First-principles data

| formula | space group | case | functional | result |
|---|---|---|---|---|
| AcBaRb<sub>2</sub>F<sub>8</sub> | I-4m2 | - | r²SCAN | resistivity times mean free path along worst axis 487 ×10⁻¹⁶ Ω m²; spin polarisation of current -100 % |
| Pd<sub>9</sub>V<sub>2</sub>Hf | I4/mmm | - | r²SCAN | nearest neighbours (Pd–Pd) 2.73 Å; nearest neighbours (V–Pd) 2.74 Å; nearest neighbours (Hf–Pd) 2.78 Å |
| GaNi<sub>3</sub>Nb<sub>2</sub> | P6<sub>3</sub>/mmc | - | r²SCAN | nearest neighbours (Ni–Ni) 2.38 Å; nearest neighbours (Ni–Ga) 2.42 Å; nearest neighbours (Nb–Ni) 2.80 Å |
| Pb<sub>3</sub>Au<sub>12</sub>Sb | Fmm2 | - | SevenNet-l3i5 (machine-learned potential) | volume 21.9 Å³ per atom |
| AlFeTlF<sub>6</sub> | C2 | - | HSE | theoretical band gap 4.00 eV |
| Ta<sub>3</sub>B<sub>2</sub> | P4/mbm | (110) surface plane | r²SCAN | surface energy 3.57 J/m² |
| chalcopyrite ZnSnP2 | I-42d | - | r²SCAN + spin-orbit coupling | undoped conductivity over relaxation time (a, 900 K) 0.0036 ×10¹⁸ per Ω m s; undoped conductivity over relaxation time (c, 900 K) 0.0033 ×10¹⁸ per Ω m s |
| hafnium disulfide | P6<sub>3</sub>/mmc | - | r²SCAN + spin-orbit coupling | valence spin splitting 0.00 meV; valence spin splitting coefficient α 0.00 eV Å; conduction spin splitting 0.00 meV; conduction spin splitting coefficient α 0.00 eV Å |
| Al<sub>2</sub>MgSiN<sub>4</sub> | I-42m | point defect Si<sub>Al</sub> | HSE | transition level above valence band (+1/0) 4.40 eV; transition level below conduction band (+1/0) 0.08 eV |
| HfScAu8Zn2 | P-1 | at 4.5 GPa | optPBE-vdW | density of states within about 0.4 eV of the Fermi level 0.349 states/eV per atom |
| Ge<sub>3</sub>Te<sub>2</sub>Se | P-3m1 | (10-12) surface plane | r²SCAN+rVV10 | surface energy 0.33 J/m² |
| MnCoCs<sub>2</sub>Se<sub>4</sub> | C2/c | - | r²SCAN+rVV10 | nearest neighbours (Co–Se) 2.33 Å; nearest neighbours (Mn–Se) 2.38 Å; nearest neighbours (Cs–Se) 3.56 Å |